Calculated properties

When trigonal Li2AcRhH8 (P-3m1, trigonal) is calculated with r2SCAN, the band-gap shift per unit pressure is 13.4 meV/GPa, the calculated slope of E_g versus the natural logarithm of volume is -0.69 eV, the calculated derivative of the smallest direct gap with respect to ln V is 2.27 eV and the bulk modulus is 51.3 GPa.